DFT results

Al4NPSb2 (space group R3m); DFT (PBEsol); cell volume V (hexagonal axes): 519.9 Å³; number of atoms in the cell: 24
Al$_{2}$S$_{4}$Sr (space group I422); vdW-DF2; cell volume: 351.2 Å³; number of atoms in the cell: 14; volume per atom: 25.08 Å³
B$_{4}$ReTa$_{4}$W (space group P4/m); DFT (PBE); unit cell volume (Z = 1): 121.8 Å³; volume per atom: 12.18 Å³
HgSeTeZn (space group C2); r2SCAN meta-GGA; conventional cell volume (32 atoms): 919.9 Å³
Ag$_{2}$CaCl$_{4}$ (space group C2/m); MACE-MPA-0 (machine-learned potential); unit cell volume (14 atoms): 386.1 Å³; volume per atom: 27.58 Å³
S$_{3}$Ti (space group P2$_{1}$/m); optB88-vdW; cell volume V (Z = 2): 150.0 Å³; volume per atom: 18.75 Å³
Al$_{3}$FeZr$_{2}$ (space group R$\bar{3}$m); DFT (PBEsol); cell volume (hexagonal axes, Z = 3): 295.3 Å³
Ba$_{4}$Ga$_{4}$Se$_{12}$Sn (space group P$\bar{4}$2$_{1}$c); DFT (PBEsol); volume of the conventional unit cell (Z = 2): 1191 Å³
GaAl4N5 (space group I-4); PET-OMat-S (machine-learned potential); unit cell volume: 217.4 Å³; number of formula units Z: 2
Cl$_{3}$W (space group R$\bar{3}$c); r²SCAN+U+rVV10; unit cell volume (hexagonal axes, 24 atoms): 534.2 Å³; volume per atom: 22.26 Å³
GeNa$_{2}$S$_{4}$Sr (space group R3c); optB86b-vdW; unit cell volume (hexagonal axes): 3321 Å³; number of atoms in the cell: 144; volume per atom: 23.06 Å³
CaY6Te8 (space group Fm-3m); r²SCAN+rVV10; volume of the conventional unit cell (60 atoms): 1849 Å³; volume per atom: 30.82 Å³
CdIn$_{4}$P$_{4}$Se (space group R3m); HSE06 hybrid DFT; unit cell volume (hexagonal axes, Z = 3): 788.6 Å³; volume per atom: 26.29 Å³
Ag$_{6}$Al$_{6}$Mg (space group P6/mmm); r2SCAN meta-GGA; unit cell volume: 223.5 Å³; number of formula units Z: 1
Ca$_{5}$O$_{6}$V (space group C2/m); MACE-MPA-0 (machine-learned potential) (remark: not the ground state); unit cell volume: 324.5 Å³; number of formula units Z: 2; volume per atom: 13.52 Å³
Ru2Si (space group Pnma); r2SCAN meta-GGA; conventional cell volume (Z = 4): 155.8 Å³